Calculated properties

Calculations on InK2P2S7 (space group C2/m, no. 12) with r2SCAN+rVV10 yield a calculated volume deformation potential of the minimum direct band gap of -0.49 eV and a modulus of hydrostatic compression of 19.3 GPa. With PBEsol, we obtain for Lu2YAlO6 (space group R-3) a mean atomic volume of 12.2 Å3/atom. With r²SCAN, we obtain for MnMoSrP2 (space group I-4m2, no. 119) a small-sphere absorption in water over the 400–700 nm range of 17 μm²/μm³ and a small-sphere absorption in water over the 700–1350 nm range of 7.5 μm²/μm³. Calculations on La4As2Cl3 (space group P-3m1, no. 164) with r2SCAN+rVV10 yield a lightness (L*) of 43, a CIE 1976 a* coordinate of -6, a b* value of -15 and a CIELAB chroma of 17. Calculations on Ru3VSi2 (space group Cmcm, no. 63) (double counting: fixed, bands: r2scan, kelvin: 300) with r2SCAN+DMFT at 300 K with a fixed double counting yield a magnetic-ion character at the poorer band edge in DMFT, set to 0 if gapless or if a wide band determines the gap of 0.00 %. With r²SCAN, we obtain for Be2NdLiF8 (space group P2_1, no. 4) a compression modulus of 51 GPa. Calculations on Li2Ca2AsP (space group P-4m2) with r2SCAN+D3(BJ) yield an ε_∞ (isotropic average) of 5.758, a directionally averaged long-wavelength refractive index of 2.400 and a birefringence (n_e − n_o) of 0.002. With HSE06 + spin-orbit coupling, we obtain for mobile electrons in Ti2ZrPb3O9 (space group Cm, no. 8) a Seebeck coefficient S at T = 300 K and doping concentration 1e+18 cm⁻³ of -540 uV/K, a Seebeck coefficient S at T = 300 K and doping concentration 1e+19 cm⁻³ of -349 uV/K, a Seebeck coefficient S at T = 300 K and doping concentration 1e+20 cm⁻³ of -192 uV/K and a Seebeck coefficient S at T = 300 K and doping concentration 1e+21 cm⁻³ of -62 uV/K.